According to SevenNet-l3i5 (machine-learned potential), Zn2HfSiO6 (R3) has a volume of the unit cell (hexagonal axes, 30 atoms) of 316.1 Å³ and a volume per atom of 10.54 Å³.
At the r2SCAN+D3(BJ) level, Au2SrSnCl6 (#148) shows a unit cell volume (hexagonal axes, 30 atoms) of 848.7 Å³.
At the r²SCAN level, Tl3HfF7 (R3m) shows a unit-cell volume (hexagonal axes) of 620.4 Å³, a number of atoms in the cell of 33 and a volume per atom of 18.80 Å³.
According to PBEsol, NbRu4Al3 (I4/mmm) has a unit cell volume of 440.9 Å³, a number of atoms in the cell of 32 and a volume per atom of 13.78 Å³.
According to PBEsol, Sc2Pt2In (#136) has a volume of the unit cell (Z = 4) of 371.8 Å³.
According to PBEsol+D4, Na2MgSiSe4 (I-42m) has a cell volume V of 351.1 Å³ and a number of atoms in the cell of 16.
At the r²SCAN level, tetragonal Na3PS4 (P-421c) shows a volume of the conventional unit cell of 340.8 Å³ and a number of atoms in the cell of 16.
According to r²SCAN, LuMoO4F (#2) has a unit cell volume of 219.7 Å³ and a number of atoms in the cell of 14.
At the PBEsol level, Ni2GeSi (P21/m) shows a volume of the unit cell (8 atoms) of 99.85 Å³.
According to PBE, Tb2FeC4 (#72) has a conventional cell volume (Z = 4) of 367.1 Å³ and a volume per atom of 13.11 Å³.
At the PBEsol level, Al5N2Sb3 (#8) shows a unit cell volume of 387.8 Å³, a number of atoms in the cell of 20 and a volume per atom of 19.39 Å³.
At the r2SCAN+rVV10 level, AgAlSiTe4 (#82) shows a cell volume of 424.9 Å³ and a number of atoms in the cell of 14.